First-principles data

According to mBEEF, Cs2TiTeO6 [Fm-3m] has a formation enthalpy of -1.72 eV atom⁻¹.
At the GGA-PBEsol level, a Np2Rh2In(100) slab [#127] (11.2 Å thin film) shows a magnetization M of 1.40 μ_B/atom.